formula & symmetry & theory & result \\
\hline
Cu3Se2 & P-421m & r2SCAN meta-GGA & unit cell volume (Z = 2) 173.5 Å³ \\
Zn$_{2}$LuYP$_{2}$O$_{2}$ & P2/m, #10 & DFT (PBEsol) & cell volume V 251.9 Å³; number of formula units Z 2 \\
HfCa$_{2}$GeO$_{6}$ & I4/m, #87 & r2SCAN meta-GGA & volume of the unit cell (20 atoms) 231.6 Å³ \\
ordered In$_{0.5}$Al$_{0.5}$N & P3m1, #156 & DFT (PBE) & unit cell volume 53.03 Å³; number of atoms in the cell 4 \\
SnCuAg$_{2}$ & Pm, #6 & DFT-LDA & unit cell volume (Z = 2) 131.7 Å³; volume per atom 16.46 Å³ \\
Zn2SeSF2 & P1 & PET-MAD-S 1.6+D3(BJ) (machine-learned potential) & conventional cell volume 116.6 Å³; number of atoms in the cell 6; volume per atom 19.43 Å³ \\
PbSi$_{3}$ & P$\bar{4}$m2, #115 & DFT (PBEsol) & unit cell volume (Z = 1) 96.55 Å³; volume per atom 24.14 Å³ \\
Bi$_{2}$CdBa$_{2}$ & Cmc2$_{1}$, #36 & HSE06 hybrid DFT & unit-cell volume 804.7 Å³; number of atoms in the cell 20; volume per atom 40.23 Å³ \\